Simulation summary

Q: What does r2SCAN with HSE06 band edges give for Co on Ta's site in AlTaO4 (C2/m)?
A: The unpaired electron number in the q = +2 state is 4, the unpaired electron number in the q = +1 state is 3, the unpaired electron number in the q = 0 state is 2, the unpaired electron number in the q = -1 state is 5, the unpaired electron number in the q = -2 state is 4 and the unpaired electron number in the q = -3 state is 3.

Q: What does r2SCAN meta-GGA give for orthorhombic ordered CsPbICl1.5Br0.5 (Amm2) (sheared by +5.4% between the [100] and [001] axes)?
A: The lowest zone-center optical phonon frequency (negative if imaginary) is 13.60 cm-1.